Computed values

According to BEEF-vdW, SnPd2SbBi2 (Cm) has a unit-cell volume of 313.8 Å³, a number of atoms in the cell of 12 and a volume per atom of 26.15 Å³.
According to r2SCAN, Er2NiBi2 (R3m) has a unit cell volume (hexagonal axes, Z = 3) of 381.6 Å³ and a volume per atom of 25.44 Å³.
According to PBEsol, ZrRuAl (Cmcm) has a cell volume (Z = 4) of 201.9 Å³.
According to r2SCAN, La5Ge2As (I4/mcm) has a cell volume V (Z = 4) of 919.4 Å³ and a volume per atom of 28.73 Å³.
According to PBEsol, GaAlP2 (R-3m) has a unit cell volume (hexagonal axes) of 494.4 Å³ and a number of formula units Z of 6.
According to optPBE-vdW, Cd6SeSTe4 (C2) has a volume of the conventional unit cell (24 atoms) of 722.4 Å³.
At the SevenNet-l3i5 (machine-learned potential) level, LiSiTaO5 (C2/c) shows a unit cell volume of 395.3 Å³, a number of atoms in the cell of 32 and a volume per atom of 12.35 Å³.
According to r2SCAN, LaLiIn (P63/mmc) has a unit cell volume of 158.0 Å³ and a number of atoms in the cell of 6.
According to r2SCAN, Li4UPu3Se8 (R-3m) has a cell volume (hexagonal axes) of 1174 Å³ and a number of formula units Z of 3.
According to r2SCAN+rVV10, C19H13BrO (P-1) has a unit cell volume (68 atoms) of 686.1 Å³.
At the r2SCAN+D3(BJ)-ATM+SOC level, SbSO (I4/mmm) shows a conventional cell volume of 207.0 Å³ and a number of atoms in the cell of 12.
According to vdW-DF-cx, o-Fe7C3 (Pnma) has a cell volume V (40 atoms) of 351.6 Å³ and a volume per atom of 8.790 Å³.
At the r2SCAN-L level, V5Pt3 (P-4m2) shows a unit-cell volume (Z = 1) of 113.4 Å³ and a volume per atom of 14.17 Å³.
According to r2SCAN, RbKO2 (C2/c) has a conventional cell volume of 327.7 Å³ and a number of formula units Z of 4.
According to PET-MAD-S 1.6 (machine-learned potential), α-Ga2O3 has a cell volume (hexagonal axes, 30 atoms) of 289.8 Å³.
According to r2SCAN, RhAuP2O8 (C2/m) has a unit cell volume (Z = 2) of 286.4 Å³ and a volume per atom of 11.93 Å³.
According to PBE+D3(BJ), HfZrAs2Br2 (P2/m) has a conventional cell volume of 142.4 Å³ and a number of formula units Z of 1.
At the revPBE level, CoNiRuSi6 (Imm2) shows a cell volume of 252.4 Å³, a number of formula units Z of 2 and a volume per atom of 14.02 Å³.
According to MACE-MPA-0 (machine-learned potential), Au3In (Pmmn) has a unit cell volume (8 atoms) of 152.0 Å³ and a volume per atom of 19.00 Å³.
At the PBEsol level, Ga4AlP4N (Cm) shows a unit-cell volume (Z = 2) of 362.8 Å³.
According to r2SCAN+D3(BJ), HfTiTe4 (P2/m) has a volume of the conventional unit cell of 173.1 Å³ and a number of formula units Z of 1.
At the EAM (force field) level, CoFe (P-6m2) shows a volume of the conventional unit cell of 22.52 Å³ and a number of formula units Z of 1.
According to LDA, ordered Zn0.75Cd0.25S (Pm-3m) has a volume of the conventional unit cell (8 atoms) of 131.1 Å³ and a volume per atom of 16.38 Å³.
According to PBEsol, YPt2 (Fd-3m) has a unit-cell volume of 437.2 Å³ and a number of formula units Z of 8.